r²SCAN predicts that BiO6PdPt (space group P-31c) has a per-atom electron population of the occupied Pt(5d) states of 7.5, an E_F-referenced center of mass of the occupied Pt 5d partial DOS of -4.18 eV, a per-atom electron population of the occupied O(2p) states of 4.9 and an E_F-referenced center of mass of the occupied O 2p partial DOS of -3.67 eV.